SevenNet-0 (machine-learned potential) gives MgZn3O4 (space group P3m1) a cell volume V of 197.8 Å³ and a number of formula units Z of 2.
r2SCAN meta-GGA predicts that Mg6Pb2Si (space group Immm) has a cell volume V of 444.2 Å³, a number of formula units Z of 2 and a volume per atom of 24.68 Å³.
DFT (PBE) predicts that TiMoSi4 (space group F222) has a cell volume V (Z = 4) of 332.9 Å³.
r2SCAN meta-GGA gives NiMoN2 (space group P-6m2) a cell volume V of 43.72 Å³ and a number of formula units Z of 1.
r2SCAN meta-GGA gives Pb3Ge2O10 (space group C2/m) a cell volume V of 360.0 Å³ and a number of atoms in the cell of 30.
optPBE-vdW predicts that Mg5Zn3 (space group Cmmm) has a cell volume V (16 atoms) of 309.5 Å³ and a volume per atom of 19.35 Å³.
DFT-LDA gives RbMgF3 (space group Pm-3m) a cell volume V (5 atoms) of 63.21 Å³.
r2SCAN meta-GGA gives vanadium pentoxide (space group I2_13) a cell volume V of 812.3 Å³ and a number of formula units Z of 4.
DFT (PBEsol) predicts that SrCa2Te3 (space group P-3m1) has a cell volume V of 197.1 Å³, a number of atoms in the cell of 6 and a volume per atom of 32.85 Å³.
DFT (PBEsol) predicts that VRu2NbO8 (space group Pm) has a cell volume V (12 atoms) of 126.7 Å³ and a volume per atom of 10.55 Å³.
DFT (PBEsol) predicts that SrScAu2Ga2 (space group P-3m1) has a cell volume V (Z = 1) of 126.4 Å³ and a volume per atom of 21.07 Å³.
SevenNet-0 (machine-learned potential) predicts that calcium magnesium oxide (space group Imma) has a cell volume V of 383.3 Å³ and a number of atoms in the cell of 32.
PBEsol+D3(BJ) gives NaLaS2 (space group R-3m) a cell volume V (hexagonal axes) of 282.6 Å³ and a number of formula units Z of 3.
PET-OMat-S (machine-learned potential) predicts that Ag3Zn (space group Pm-3m) has a cell volume V (Z = 1) of 68.19 Å³ and a volume per atom of 17.05 Å³.
DFT (PBE) predicts that TaNbRu2 (space group Pmmm) has a cell volume V of 63.88 Å³ and a number of formula units Z of 1.
r²SCAN+D3(BJ) gives La2In2O4I3Br (space group I4mm) a cell volume V of 570.7 Å³, a number of formula units Z of 2 and a volume per atom of 23.78 Å³.
r²SCAN+U predicts that CeAlF6 (space group R-3) has a cell volume V (hexagonal axes, 24 atoms) of 351.6 Å³ and a volume per atom of 14.65 Å³.
r2SCAN meta-GGA predicts that MgFeRhIr (space group F-43m) has a cell volume V of 222.4 Å³, a number of formula units Z of 4 and a volume per atom of 13.90 Å³.
PET-OMat-S (machine-learned potential) predicts that W3Re (space group R-3m) has a cell volume V (hexagonal axes) of 190.8 Å³ and a number of atoms in the cell of 12.
HISS+SOC gives Pt2B (space group P6_3/mmc) a cell volume V of 75.01 Å³ and a number of atoms in the cell of 6.
DFT (PBE) gives InGa3Al2N6 (space group Cm) a cell volume V of 288.8 Å³ and a number of atoms in the cell of 24.
vdW-DF2 predicts that Mg5CdTe3Se3 (space group Pmm2) has a cell volume V of 312.3 Å³, a number of atoms in the cell of 12 and a volume per atom of 26.03 Å³.
PET-MAD-S 1.6 (machine-learned potential) predicts that Ge7Si (space group R3) has a cell volume V (hexagonal axes) of 498.5 Å³ and a number of formula units Z of 3.
r2SCAN meta-GGA predicts that NaBiPb2O6 (space group P4mm) has a cell volume V (10 atoms) of 159.7 Å³ and a volume per atom of 15.97 Å³.
mBEEF predicts that BaMg2P2O8 (space group P-3) has a cell volume V (13 atoms) of 199.5 Å³ and a volume per atom of 15.35 Å³.
r2SCAN meta-GGA gives Ta2WTi (space group Fm-3m) a cell volume V of 273.2 Å³, a number of formula units Z of 4 and a volume per atom of 17.07 Å³.
r2SCAN meta-GGA gives Pd6AuAl (space group C2/m) a cell volume V (Z = 2) of 240.6 Å³ and a volume per atom of 15.04 Å³.
PET-OMat-S (machine-learned potential) predicts that ZrNiSb (space group P6_3mc) has a cell volume V of 110.6 Å³ and a number of atoms in the cell of 6.
r²SCAN+rVV10 gives Ca2EuPbO (space group P4/mmm) a cell volume V of 117.0 Å³, a number of formula units Z of 1 and a volume per atom of 23.40 Å³.
DFT (PBEsol) gives Ti2V2Cr (space group Fmmm) a cell volume V (Z = 4) of 278.4 Å³.
DFT (PBEsol) predicts that Fe4Ga3 (space group I4/mmm) has a cell volume V of 173.0 Å³ and a number of atoms in the cell of 14.
DFT-LDA gives fergusonite yttrium niobate (space group C2/c) a cell volume V of 278.3 Å³, a number of formula units Z of 4 and a volume per atom of 11.60 Å³.